Calculated properties

1. Ba2Cd2Cu2S5 (C2/m): PBEsol unit cell volume (22 atoms) 486.2 Å³
2. O2SbSc2 (I4/mmm): BEEF-vdW cell volume V (Z = 2) 170.9 Å³
3. wurtzite GaN (P63mc): PBE volume of the conventional unit cell 47.49 Å³, number of formula units Z 2
4. Mn2NRh (R3m): r2SCAN unit cell volume (hexagonal axes) 138.1 Å³, number of atoms in the cell 12
5. CrF8H2Na2 (C2/m): r2SCAN+U unit cell volume 281.3 Å³, number of atoms in the cell 26
6. AcRuCoO6 (P312): PBEsol unit cell volume (Z = 1) 115.6 Å³
7. CdCs6In6Sn6 (R-3): r2SCAN unit-cell volume (hexagonal axes) 2383 Å³, number of formula units Z 3
8. Cs2Se4Sn2Sr (C2/m): PET-MAD-S 1.6 (machine-learned potential) unit cell volume (18 atoms) 638.2 Å³
9. KScSe3Zn (P21/m): r2SCAN+rVV10 unit cell volume (12 atoms) 309.7 Å³
10. As2BaPt (Cmcm): PET-OMat-S (machine-learned potential) unit cell volume 384.8 Å³, number of atoms in the cell 16
11. CGaTi3 (Pmmn): r2SCAN unit-cell volume (10 atoms) 140.7 Å³
12. ScInCO (R-3m): LDA unit cell volume (hexagonal axes) 321.1 Å³, number of formula units Z 6
13. Bi2TaNbO8 (C2): PBEsol conventional cell volume (24 atoms) 312.2 Å³
14. Ba2InO6Pt (Fm-3m): r2SCAN unit-cell volume 559.2 Å³, number of atoms in the cell 40
15. LaNi3Rh2 (Cmmm): PBEsol unit cell volume 179.4 Å³, number of formula units Z 2, volume per atom 14.95 Å³
16. FeGa5Sc (P4/mmm): TM cell volume V (7 atoms) 109.1 Å³
17. Cl6HfHg3Se2 (P21/c): r2SCAN+rVV10 cell volume V (24 atoms) 643.2 Å³
18. Ir2Mn (C2/m): BEEF-vdW (remark: not the ground state; doubtful) unit-cell volume 160.7 Å³, number of formula units Z 4, volume per atom 13.39 Å³
19. Al4C5HfZr (R3m): r2SCAN volume of the unit cell (hexagonal axes) 392.1 Å³, number of atoms in the cell 33
20. FeP2RuSc (I-4m2): r2SCAN cell volume 137.3 Å³, number of atoms in the cell 10
21. AgAsO3 (F-43m): r2SCAN cell volume 903.2 Å³, number of formula units Z 16
22. S3Se3Zr2 (Pm): r2SCAN+D4 volume of the conventional unit cell 181.3 Å³, number of atoms in the cell 8, volume per atom 22.66 Å³
23. Ga3Sc5Ti (P6322): PBE unit cell volume (18 atoms) 357.1 Å³, volume per atom 19.84 Å³
24. CaMg4Sr (P63mc): r2SCAN+rVV10 unit cell volume 354.1 Å³, number of atoms in the cell 12
25. SrCa2O2(O2) (P4/nmm): r2SCAN unit cell volume 195.6 Å³, number of formula units Z 2, volume per atom 13.97 Å³
26. alpha-cristobalite GeO2: SevenNet-l3i5+D3(BJ) (machine-learned potential) unit cell volume (Z = 4) 175.0 Å³
27. AsHTi (F-43m): MACE-MPA-0 (machine-learned potential) cell volume 186.5 Å³, number of formula units Z 4, volume per atom 15.54 Å³
28. AsGaInN (P3m1): optB88-vdW conventional cell volume 240.0 Å³, number of atoms in the cell 12
29. Be2SSe4TeZn4 (P1): PET-MAD-S 1.6 (machine-learned potential) unit cell volume 254.2 Å³, number of formula units Z 1, volume per atom 21.18 Å³
30. Si3Sn (Cmcm): PBEsol volume of the conventional unit cell 378.5 Å³, number of atoms in the cell 16, volume per atom 23.65 Å³
31. AlTe (R3m): LDA volume of the conventional unit cell (hexagonal axes, Z = 6) 360.2 Å³
32. CsInO8S2 (P-3): r2SCAN cell volume 193.0 Å³, number of atoms in the cell 12